According to GGA-PBEsol, Y2Ca2CAs2 [P-6m2] has a volume of the conventional unit cell of 176.0 Å³ and a number of atoms in the cell of 7.